Calculated properties

formula	symmetry	lab value	theory	remark	result
Mo3Te2S4	P3m1	-	r2SCAN+rVV10	has imaginary modes; may be too low, without LO-TO splitting	highest phonon frequency 453 cm-1
Sr3Nb2MoO9	P-3m1	-	r2SCAN+U	has imaginary modes; may be too low, without LO-TO splitting	highest phonon frequency 810 cm-1
apatite-type barium bromophosphate	-	-	DFT-r2SCAN	-	highest phonon frequency 1073 cm-1; highest longitudinal phonon frequency at gamma 1073 cm-1; mean phonon frequency 382 cm-1; Debye temperature of the mean phonon frequency 734 K; widest phonon gap 342 cm-1; zero point energy 71.1 meV/atom
calcite-type indium orthoborate	-	-	DFT-r2SCAN	-	highest phonon frequency 1389 cm-1; highest longitudinal phonon frequency at gamma 1389 cm-1; mean phonon frequency 524 cm-1; Debye temperature of the mean phonon frequency 1005 K; widest phonon gap 292 cm-1; zero point energy 97.5 meV/atom
Ba2Cu2PtO6	R-3m	-	DFT-r2SCAN	has imaginary modes; may be too low, without LO-TO splitting	highest phonon frequency 700 cm-1
CsBiSiS4	P2_1/c	-	r2SCAN+rVV10	-	highest phonon frequency 579 cm-1; highest longitudinal phonon frequency at gamma 578 cm-1; mean phonon frequency 206 cm-1; Debye temperature of the mean phonon frequency 395 K; widest phonon gap 101 cm-1; zero point energy 38.3 meV/atom
SmRuAsO	P4/nmm	-	DFT-r2SCAN	-	highest phonon frequency 544 cm-1; mean phonon frequency 230 cm-1; Debye temperature of the mean phonon frequency 441 K; widest phonon gap 37 cm-1; zero point energy 42.8 meV/atom; isochoric specific heat at 298 K 0.258 J/(g K)
UCl3F	C2/m	-	r2SCAN+rVV10	-	highest phonon frequency 482 cm-1; highest longitudinal phonon frequency at gamma 482 cm-1
CsCl-type cesium iodide	-	zone-centre LO phonon 85 cm⁻¹ (CsCl type, infrared reflectivity oscillator fit), Debye temperature 120 K (CsCl type, calorimetric)	r2SCAN+rVV10	-	highest phonon frequency 92 cm-1; highest longitudinal phonon frequency at gamma 92 cm-1; mean phonon frequency 54 cm-1; Debye temperature of the mean phonon frequency 104 K; widest phonon gap 0 cm-1; zero point energy 10.1 meV/atom
Cs3Ta(O2)4	I-42m	-	DFT-r2SCAN	-	highest phonon frequency 898 cm-1; mean phonon frequency 300 cm-1; Debye temperature of the mean phonon frequency 575 K; widest phonon gap 301 cm-1; zero point energy 55.7 meV/atom; isochoric specific heat at 298 K 0.340 J/(g K)
Ca2P2S6	P21/c	-	DFT-r2SCAN	-	highest phonon frequency 625 cm-1; highest longitudinal phonon frequency at gamma 625 cm-1; mean phonon frequency 257 cm-1; Debye temperature of the mean phonon frequency 493 K; widest phonon gap 105 cm-1; zero point energy 47.8 meV/atom
FePS	P2_1/c	-	DFT-r2SCAN	-	highest phonon frequency 507 cm-1; highest longitudinal phonon frequency at gamma 507 cm-1; mean phonon frequency 337 cm-1; Debye temperature of the mean phonon frequency 647 K; widest phonon gap 0 cm-1; zero point energy 62.7 meV/atom